DFT results

1. orthorhombic MnTl2LiCl5 (Cmc21): r²SCAN+U+rVV10 mean atomic volume 25.3 Å3/atom
2. triclinic Np6TlO18 (P1): r²SCAN+U E_f -2.79 eV atom⁻¹
3. orthorhombic ZrCuLiSeS2 (Cmcm): r²SCAN shifted to the HSE06 gap calculated E_onset − E_g 0.03 eV, direct-transition absorption onset at α = 10 × 10⁴ cm⁻¹ 2.44 eV, direct optical absorption coefficient α at λ = 589 nm 4.9 per μm, ideal solar cell efficiency for a 0.5 μm thick absorber with direct absorption only 27.3 %
4. monoclinic Sc3PSe2 (C2/m): DFT (r2SCAN) real relative permittivity (n² − k²) at 633 nm 1.6, imaginary part of the dielectric constant at a wavelength of 633 nm 3.5